Calculated properties

corundum (Al2O3)
functional: r²SCAN
hole Fröhlich coupling constant: 5.8
electron polaron coupling constant α: 1.6

3R-MoSe2
functional: r²SCAN
hole Fröhlich coupling constant: 0.031
electron polaron coupling constant α: 0.026

CdCu2SiTe2Se2 [Fmm2, no. 42]
functional: r²SCAN
hole Fröhlich coupling constant: 0.37
electron polaron coupling constant α: 0.18

Ba3TeSe2 [Immm]
functional: r²SCAN
hole Fröhlich coupling constant: 2.5
electron polaron coupling constant α: 2.1